Computed values

r²SCAN predicts that Ni2Cu (P-3m1) has a largest local moment of 0.70 μB, a saturation magnetization of 0.46 T, an absolute value of the spin polarization at EF of 73 % and an energetic preference for ferromagnetism over the lowest-lying alternative ordering of 5 meV per magnetic atom.